First-principles data

Pd₁₂VSb₃ (space group P4/mmm, No. 123) by r²SCAN -> energy above hull (E_hull) 52 meV per atom, E_coh per atom 4.18 eV per atom, N(E_F) 0.34 per eV per atom, bare linear specific-heat coefficient γ_b 12.8 mJ/(mol K²), ρ_calc 11.06 g/cc, ΔH_f (incl. SOC) -0.332 eV per atom
Pt₃Ni₄Co (space group P4/mmm, No. 123) by r²SCAN -> energy above hull (E_hull) 46 meV per atom, E_coh per atom 5.12 eV per atom, N(E_F) 1.10 per eV per atom, bare linear specific-heat coefficient γ_b 20.64 mJ/(mol K²), ρ_calc 14.56 g/cc, ΔH_f (incl. SOC) -0.065 eV per atom
Ga₃Pd₄Sc (space group R3̄m, No. 166) by r²SCAN -> energy above hull (E_hull) 55 meV per atom, E_coh per atom 4.35 eV per atom, N(E_F) 0.38 per eV per atom, bare linear specific-heat coefficient γ_b 7.20 mJ/(mol K²), ρ_calc 9.24 g/cc
In₆IrSr₂ (space group P3̄m1, No. 164) by r²SCAN -> energy above hull (E_hull) 98 meV per atom, E_coh per atom 3.22 eV per atom, N(E_F) 0.43 per eV per atom, bare linear specific-heat coefficient γ_b 9.09 mJ/(mol K²), ρ_calc 7.54 g/cc, ΔH_f (incl. SOC) -0.432 eV per atom
FeIr₂Si (space group P4/mmm, No. 123) by r²SCAN -> energy above hull (E_hull) 77 meV per atom, E_coh per atom 6.31 eV per atom, N(E_F) 0.32 per eV per atom, bare linear specific-heat coefficient γ_b 3.04 mJ/(mol K²), ρ_calc 14.66 g/cc, ΔH_f (incl. SOC) -0.390 eV per atom
H₂ICl₂ (space group C2/c, No. 15) by r²SCAN+rVV10 -> energy above hull (E_hull) 43 meV per atom, E_coh per atom 2.21 eV per atom, N(E_F) 0.07 per eV per atom, bare linear specific-heat coefficient γ_b 0.85 mJ/(mol K²), ρ_calc 2.55 g/cc, ΔH_f (incl. SOC) -0.463 eV per atom
Ga₂Sc₃Y (space group Immm, No. 71) by r²SCAN -> energy above hull (E_hull) 93 meV per atom, E_coh per atom 4.11 eV per atom, N(E_F) 0.52 per eV per atom, bare linear specific-heat coefficient γ_b 7.38 mJ/(mol K²), ρ_calc 4.38 g/cc
GaFe₂MoN (space group P4/mmm, No. 123) by r²SCAN -> energy above hull (E_hull) 144 meV per atom, E_coh per atom 4.69 eV per atom, N(E_F) 0.44 per eV per atom, bare linear specific-heat coefficient γ_b 5.20 mJ/(mol K²), ρ_calc 8.16 g/cc
Hf4CS5 (space group C2/m) by r²SCAN -> energy above hull (E_hull) 41 meV per atom, E_coh per atom 6.42 eV per atom, N(E_F) 0.30 per eV per atom, bare linear specific-heat coefficient γ_b 7.0 mJ/(mol K²), ρ_calc 7.83 g/cc, ΔH_f (incl. SOC) -1.634 eV per atom
ZnMnInS4 (space group Imma) by r²SCAN -> energy above hull (E_hull) 51 meV per atom, E_coh per atom 3.54 eV per atom, N(E_F) 0.16 per eV per atom, bare linear specific-heat coefficient γ_b 2.66 mJ/(mol K²), ρ_calc 4.31 g/cc
ordered Ti₂Ga₀.₅Al₀.₅ (space group P4/mmm, No. 123) by r²SCAN -> energy above hull (E_hull) 62 meV per atom, E_coh per atom 4.54 eV per atom, N(E_F) 0.55 per eV per atom, bare linear specific-heat coefficient γ_b 3.90 mJ/(mol K²), ρ_calc 4.87 g/cc
Ti2Pd2Cu2InAl (space group P-4m2) by r²SCAN -> energy above hull (E_hull) 2 meV per atom, E_coh per atom 4.41 eV per atom, N(E_F) 0.49 per eV per atom, bare linear specific-heat coefficient γ_b 9.28 mJ/(mol K²), ρ_calc 8.01 g/cc